With r2SCAN+U, we obtain for CrTaO₄ (I4₁md) (evaluated at temperature T = 600 K) a grain-interior phonon thermal conductivity parallel to a at 100 nm grain size of 4.4 W m⁻¹ K⁻¹, a b-axis lattice thermal conductivity of a single 100 nm grain of 4.4 W m⁻¹ K⁻¹ and an intragranular κ_lat along the c axis (grain size 100 nm) of 5.4 W m⁻¹ K⁻¹. Calculations on NaSm₃Ti₂Sb₂O₁₄ (C2/m) with r2SCAN yield a volume of 12.4 Å^3/atom. Calculations on neutral F at an interstitial site in K₄H₂ClBr (P2/m) (32 atoms/cell) with PBEsol (remark: doubtful: the result may have an error that comes from the set-up or the analysis) yield a maximum local spin moment of 0.024 μB. Calculations on Zn replacing Al in Ti₂VIr₂CoAl₂ (P4̄m2) (1 out of 8) with PET-OMat-S (machine-learned potential) yield a substitutional energy of 1.14 eV. With r2SCAN, we obtain for AuZr on an a-ZrO₂ substrate (remark: a learned potential made the glass; this method failed a lab check: effective work function on HfO₂) an effective work function of 3.715 eV. Calculations on the (001) surface plane of Pd(NO₃)₂ (P2₁/c) (O-terminated, with O beneath, from the bulk band edges) with HSE06 yield a surface IP of 8.17 eV. Calculations on Co₂WGe₂ (I4/mmm) with HSE06 yield a C33 of 348.2 GPa, a C44 of 43.31 GPa and a νH of 0.370. Calculations on the (100) surface of Sc32RuBi15Sb16 (Pm-3m) with RPBE yield a DFT (RPBE) adsorption energy for N* of -1.92 eV. With r2SCAN+rVV10, we obtain for Rb₂PtGe₂ (P1̄) a volume of 29.0 Å^3/atom. Calculations on Fr₃PuF₇ (Cm) with r2SCAN shifted to the HSE06 gap yield a 589 nm refractive index along an indicatrix axis inclined at 11° to a of 1.52, a refractive index n for 589 nm light polarised at 53° to the c axis of 1.53 and a refractive index along the b axis at 589 nm of 1.54. Calculations on Pt substituting for Nb in B-Nb2O5 (C2/c) (1 in 8) with HSE06 yield a theoretical largest Eg near the Fermi energy of 2.243 eV, a theoretical energy gap between occupied and unoccupied states of 2.243 eV, a net spin magnetic moment per cell of 1 μB and a maximum local spin moment of 0.704 μB. Measurements on undoped Nb2O5 (amorphous) find a band gap of 3.4 eV. With r2SCAN, we obtain for NbFe₄Au (F4̄3m) a NN Fe–Fe separation of 2.41 Å, a Fe–Au nearest-neighbor distance of 2.85 Å and a Nb–Fe nearest-neighbor distance of 2.85 Å. With PBEsol, we obtain for ScAgSn₂ (P4/mmm) a frequency of the lowest Γ-point optical mode (negative values denote imaginary frequencies) of 80.08 1/cm. With r2SCAN with HSE06 band edges, we obtain for crystalline Ti₃ZrC₄ on an a-HfO₂ substrate, with 7 O/nm² at the interface (remark: a learned potential made the glass; doubtful) a p-type Schottky barrier of 4.124 eV. Calculations on Sc₂(CN₂)₃ (C2/m) with r2SCAN yield a modulus of rigidity (G) of 58.0 GPa, a Young's modulus of 151 GPa, a Poisson coefficient of 0.30, a mass per unit volume of 2.90 g/cc, a bulk modulus of elasticity of 110 GPa and a universal anisotropy index A^U of 2.3. Calculations on TlCdInBr6 (P312) with PBEsol yield a C13 of 13.28 GPa, a C33 of 15.87 GPa, a C44 of 7.75 GPa, a νH of 0.340, a polycrystalline P-wave velocity of 2.294 km/s and a transverse acoustic velocity vT in polycrystalline form of 1.130 km/s. Calculations on Ce₂UNpN₄ (P2/m) with r2SCAN yield a number of electrons in occupied 5d states per Ce atom of 1.8, a band center ε_5d − EF of occupied Ce states of -2.52 eV, a number of electrons in occupied 4f states per Ce atom of 1.0, a band center ε_4f − EF of occupied Ce states of -0.81 eV, a number of electrons in occupied 6d states per U atom of 1.9 and a band center ε_6d − EF of occupied U states of -3.53 eV. With r2SCAN with HSE06 band edges, we obtain for Mo at an interstitial site in rhombohedral YOF (remark: further charges may be stable) a photoluminescence linewidth at 300 K for recombination of a valence-band hole with the defect in charge state +1 of 0.67 eV. Calculations on Cu₃Si₂ (C2/m) with PBEsol yield a bulk modulus of 140 GPa. Calculations on Cs₂LaCu₃F₁₂ (R3̄m) with r2SCAN yield a number of electrons in occupied 3d states per Cu atom of 8.9, a band center ε_3d − EF of occupied Cu states of -3.25 eV, a number of electrons in occupied 2p states per F atom of 5.7 and a band center ε_2p − EF of occupied F states of -4.13 eV. Calculations on BaAl₂Se₂Te₂ (Cccm) (+2% [100] uniaxial strain, lateral dimensions fixed) with HSE06 yield a theoretical electronic band gap of 2.88 eV. Calculations on Mg₂Ag₆Al (P4₂/mnm) with r2SCAN yield a bandwidth of hyperbolic dispersion of 0.00 eV and a mean imaginary part of the interband dielectric function from 800 to 2500 nm of 46. Calculations on free holes in Hg₂GeO₄ (Fddd) with r2SCAN + SOC (remark: The undoped crystal's own electrons and holes change the coefficient by 10 μV/K or more up to 10¹⁸ per cm³ at 900 K, and the second set's often at heavier doping and lower temperature too. Those values hang on the gap, and on giving electrons and holes the same relaxation time. r2SCAN usually makes a gap too narrow. HSE06 gives these bands a gap of 2.47 eV) yield a thermoelectric power (TEP) at 600 K with doping of 1e+18 per cubic centimetre of 841 μV K⁻¹, a thermoelectric power (TEP) at 600 K with doping of 1e+19 per cubic centimetre of 643 μV K⁻¹, a thermoelectric power (TEP) at 600 K with doping of 1e+20 per cubic centimetre of 444 μV K⁻¹ and a thermoelectric power (TEP) at 600 K with doping of 1e+21 per cubic centimetre of 246 μV K⁻¹. Calculations on Hf₄NbN₅ (I4/m) with r2SCAN yield a magnitude of e²qQ/h at the Nb site of 2.10 MHz and a frequency of the uppermost Nb NQR line of 0.350 MHz.